formula	space group	theory	result
C₂GaPV₄	P6̄m2, hexagonal	r²SCAN	electrons per atom (filled shells, C 2p) 3.3; band centre from the Fermi level (filled shells, C 2p) -4.70 eV; electrons per atom (filled shells, P 3p) 3.6; band centre from the Fermi level (filled shells, P 3p) -4.67 eV
HfInZn₂Zr	Amm2, orthorhombic	r²SCAN	electrons per atom (filled shells, In 5s) 1.1; band centre from the Fermi level (filled shells, In 5s) -6.18 eV; electrons per atom (filled shells, In 5p) 2.7; band centre from the Fermi level (filled shells, In 5p) -2.72 eV
Ca₂Ga₃GeNi₄	P4̄m2, tetragonal	r²SCAN	electrons per atom (filled shells, Ge 4s) 1.5; band centre from the Fermi level (filled shells, Ge 4s) -8.85 eV; electrons per atom (filled shells, Ge 4p) 3.2; band centre from the Fermi level (filled shells, Ge 4p) -3.37 eV
CSn₁₂Y₂₀	P2/m, monoclinic	r²SCAN	electrons per atom (filled shells, C 2p) 3.3; band centre from the Fermi level (filled shells, C 2p) -2.11 eV
AgBr₉Cs₃Pb₂	P3̄m1, trigonal	r2SCAN+rVV10	electrons per atom (filled shells, Pb 6p) 1.5; electrons per atom (filled shells, Br 4p) 5.5; band centre from the Fermi level (filled shells, Br 4p) -2.21 eV
SiY₂	P6̄2m, hexagonal	r²SCAN	electrons per atom (filled shells, Y 4d) 2.1; band centre from the Fermi level (filled shells, Y 4d) -1.75 eV; electrons per atom (filled shells, Si 3p) 3.2; band centre from the Fermi level (filled shells, Si 3p) -2.16 eV
GeRb₂SeTe₂	C2/m, monoclinic	r2SCAN+rVV10	electrons per atom (filled shells, Rb 4p) 6.0; band centre from the valence band top (filled shells, Rb 4p) -10.76 eV; electrons per atom (filled shells, Ge 4s) 1.3; band centre from the valence band top (filled shells, Ge 4s) -9.07 eV; electrons per atom (filled shells, Ge 4p) 2.4; electrons per atom (filled shells, Te 5s) 1.8
CdCl₈Mn₂Sn	P2/m, monoclinic	r2SCAN+U+rVV10	electrons per atom (filled shells, Sn 5p) 1.3; electrons per atom (filled shells, Cl 3p) 5.6; band centre from the valence band top (filled shells, Cl 3p) -3.05 eV
Na₂NbSe₃	P1̄, triclinic	r²SCAN	electrons per atom (filled shells, Nb 4d) 3.9; electrons per atom (filled shells, Se 4p) 4.8; band centre from the valence band top (filled shells, Se 4p) -2.64 eV
Ga₅PdSr₂	Cmcm, orthorhombic	r²SCAN	electrons per atom (filled shells, Pd 4d) 9.5; band centre from the Fermi level (filled shells, Pd 4d) -2.89 eV; electrons per atom (filled shells, Ga 4s) 1.2; band centre from the Fermi level (filled shells, Ga 4s) -6.13 eV; electrons per atom (filled shells, Ga 4p) 2.3; band centre from the Fermi level (filled shells, Ga 4p) -2.90 eV
K₃O₈RbRu₂	P3̄m1, trigonal	r²SCAN	electrons per atom (filled shells, O 2p) 4.8; band centre from the valence band top (filled shells, O 2p) -3.73 eV
La4Sb2N2S	C2/m	r2SCAN+rVV10	electrons per atom (filled shells, La 5d) 1.7; band centre from the Fermi level (filled shells, La 5d) -2.86 eV; electrons per atom (filled shells, La 4f) 0.2; band centre from the Fermi level (filled shells, La 4f) -2.07 eV; electrons per atom (filled shells, Sb 5s) 1.6; band centre from the Fermi level (filled shells, Sb 5s) -8.99 eV
F₆FrInMg	Imma, orthorhombic	r²SCAN	electrons per atom (filled shells, In 5s) 0.4; band centre from the valence band top (filled shells, In 5s) -4.58 eV; electrons per atom (filled shells, In 5p) 0.5; band centre from the valence band top (filled shells, In 5p) -2.97 eV; electrons per atom (filled shells, F 2p) 5.7; band centre from the valence band top (filled shells, F 2p) -1.61 eV
As₂HfIr₂Zr	Pm, monoclinic	r²SCAN	electrons per atom (filled shells, As 4s) 1.6; band centre from the valence band top (filled shells, As 4s) -11.71 eV; electrons per atom (filled shells, As 4p) 3.7; band centre from the valence band top (filled shells, As 4p) -3.90 eV
Na₃O₄RbSn	I4₁/a, tetragonal	r²SCAN	electrons per atom (filled shells, Rb 4p) 6.0; band centre from the valence band top (filled shells, Rb 4p) -9.40 eV; electrons per atom (filled shells, Sn 5s) 0.9; band centre from the valence band top (filled shells, Sn 5s) -7.26 eV; electrons per atom (filled shells, Sn 5p) 1.0; band centre from the valence band top (filled shells, Sn 5p) -2.07 eV
Al2TeO6	P321	r²SCAN	electrons per atom (filled shells, O 2p) 5.1; band centre from the valence band top (filled shells, O 2p) -2.78 eV
GdCo2Ge2	I4/mmm	r²SCAN	electrons per atom (filled shells, Ge 4s) 1.3; band centre from the Fermi level (filled shells, Ge 4s) -9.49 eV; electrons per atom (filled shells, Ge 4p) 3.0; band centre from the Fermi level (filled shells, Ge 4p) -3.65 eV
AuBa₈Pt₃	R3̄m, rhombohedral	r2SCAN+rVV10	electrons per atom (filled shells, Ba 5p) 6.0; band centre from the Fermi level (filled shells, Ba 5p) -14.27 eV; electrons per atom (filled shells, Pt 5d) 9.5; band centre from the Fermi level (filled shells, Pt 5d) -3.06 eV; electrons per atom (filled shells, Au 5d) 9.8; band centre from the Fermi level (filled shells, Au 5d) -4.98 eV
DyFe₄Ge₂	P4₂/mnm, tetragonal	r²SCAN	electrons per atom (filled shells, Dy 5d) 2.4; band centre from the Fermi level (filled shells, Dy 5d) -2.47 eV; electrons per atom (filled shells, Fe 3d) 6.7; band centre from the Fermi level (filled shells, Fe 3d) -2.70 eV; electrons per atom (filled shells, Ge 4s) 1.4; band centre from the Fermi level (filled shells, Ge 4s) -9.44 eV
InMgSn₃	Ama2, orthorhombic	r²SCAN	electrons per atom (filled shells, Sn 5p) 2.8; band centre from the Fermi level (filled shells, Sn 5p) -2.61 eV
SrHf15O31	P1	r²SCAN	electrons per atom (filled shells, Hf 5d) 1.7; band centre from the valence band top (filled shells, Hf 5d) -3.33 eV; electrons per atom (filled shells, O 2p) 4.9; band centre from the valence band top (filled shells, O 2p) -2.34 eV
CdAsSe2Cl	C2/m	r2SCAN+rVV10	electrons per atom (filled shells, Cd 4d) 10; band centre from the valence band top (filled shells, Cd 4d) -8.13 eV; electrons per atom (filled shells, As 4s) 1.9; band centre from the valence band top (filled shells, As 4s) -10.20 eV; electrons per atom (filled shells, As 4p) 2.7; electrons per atom (filled shells, Se 4p) 4.5
Bi₃LaRh	Pbcm, orthorhombic	r2SCAN+rVV10	electrons per atom (filled shells, La 5d) 2.2; electrons per atom (filled shells, La 4f) 0.2; band centre from the Fermi level (filled shells, La 4f) -1.44 eV; electrons per atom (filled shells, Rh 4d) 8.5; band centre from the Fermi level (filled shells, Rh 4d) -2.47 eV; electrons per atom (filled shells, Bi 6s) 1.7
IrNiPdRh	P4mm, tetragonal	r²SCAN	electrons per atom (filled shells, Pd 4d) 9.3; band centre from the Fermi level (filled shells, Pd 4d) -3.12 eV
La₂Sc₃Si₄	Pnma, orthorhombic	r²SCAN	electrons per atom (filled shells, Si 3p) 3.1; band centre from the Fermi level (filled shells, Si 3p) -2.36 eV
CaBe2Ge2	P4/nmm	r²SCAN	electrons per atom (filled shells, Ge 4s) 1.2; band centre from the Fermi level (filled shells, Ge 4s) -8.95 eV; electrons per atom (filled shells, Ge 4p) 3.0; band centre from the Fermi level (filled shells, Ge 4p) -3.42 eV
ClLaMoO₄	P2₁/c, monoclinic	r²SCAN	electrons per atom (filled shells, O 2p) 4.7; band centre from the valence band top (filled shells, O 2p) -2.42 eV; electrons per atom (filled shells, Cl 3p) 5.4; band centre from the valence band top (filled shells, Cl 3p) -1.17 eV
Co(IO₃)₂·4H₂O	P2₁/c, monoclinic	r2SCAN+rVV10	electrons per atom (filled shells, O 2p) 4.9; band centre from the valence band top (filled shells, O 2p) -4.66 eV
TlScW2O8	C2/c	r²SCAN	electrons per atom (filled shells, Tl 6s) 1.9; band centre from the valence band top (filled shells, Tl 6s) -1.96 eV; electrons per atom (filled shells, Tl 6p) 0.5; band centre from the valence band top (filled shells, Tl 6p) -3.53 eV; electrons per atom (filled shells, Sc 3d) 1.1; band centre from the valence band top (filled shells, Sc 3d) -3.45 eV
CIn₂PZr₄	P3̄m1, trigonal	r²SCAN	electrons per atom (filled shells, C 2p) 3.3; band centre from the Fermi level (filled shells, C 2p) -3.06 eV; electrons per atom (filled shells, P 3p) 3.6; band centre from the Fermi level (filled shells, P 3p) -4.14 eV
Fr4O5Te	I4	r2SCAN+rVV10	electrons per atom (filled shells, O 2p) 5.2; band centre from the valence band top (filled shells, O 2p) -1.76 eV; electrons per atom (filled shells, Te 5s) 0.7; band centre from the valence band top (filled shells, Te 5s) -8.84 eV; electrons per atom (filled shells, Te 5p) 1.4; band centre from the valence band top (filled shells, Te 5p) -4.36 eV
Y4RuCd	F-43m	r²SCAN	electrons per atom (filled shells, Y 4d) 2.1; band centre from the Fermi level (filled shells, Y 4d) -1.40 eV; electrons per atom (filled shells, Ru 4d) 7.6; band centre from the Fermi level (filled shells, Ru 4d) -1.94 eV; electrons per atom (filled shells, Cd 4d) 9.9; band centre from the Fermi level (filled shells, Cd 4d) -8.76 eV